First-principles data

MnFeSiO4 (Pnma) was studied in r2SCAN+U, where its largest local spin moment inside an integration sphere equals 4.25 μ_B, its avg. spin splitting (VBM − 1 eV to VBM) equals 0.005 eV, its mean spin-splitting energy over the first 1 eV of the unoccupied bands equals 0.036 eV and its altermagnetic stabilisation energy, min E_other − min E_AM equals 1.5 meV per magnetic atom.
Within DFT-r2SCAN, AcAl3(BO3)4 (R32) is found to have a ΔE_f of -3.0 eV atom⁻¹.
SrCs2GeO4 (I-4, #82) was studied in DFT-r2SCAN, where its magnetic moment per atom equals 0.0 μB/atom.
the Mg-Pd compound Mg2Pd (Fm-3m, #225) was studied in DFT-PBEsol, where its lowest q = 0 optical phonon frequency ν_opt (minus sign if imaginary) equals 195.9 cm⁻¹.
Within DFT-r2SCAN, Ni4Au2Sn7 (C2/m) is found to have a stiffness coefficient c11 of 155 GPa, a stiffness coefficient c12 of 80.2 GPa, a stiffness coefficient c13 of 71.1 GPa, a stiffness coefficient c22 of 156 GPa, a stiffness coefficient c23 of 66.4 GPa and a stiffness coefficient c33 of 188 GPa.
Ge(110) contacted by Nb3Ge was studied in r2SCAN with HSE06 band edges, where its Schottky barrier to the conduction band equals 0.53 eV and its Schottky barrier to the valence band equals 0.13 eV.
Within r2SCAN+rVV10, In3BrCl5 (Cmmm, #65) is found to have a calculated direct gap E_g^dir of 1.36 eV.
A slab cut parallel to the (010) plane of Ru-Ga-Al compound Ru3Ga2Al (about 13 Å thick ({110} on the underlying cubic axes), with Si for the outermost Ga) was studied in DFT-PBEsol, where its mean nearest-neighbour (NN) spacing equals 2.528 Å, its height difference Δz between the highest and lowest atoms equals 10.49 Å and its minimum distance d_min from a substitution site to any atom in the rest of the slab equals 2.444 Å.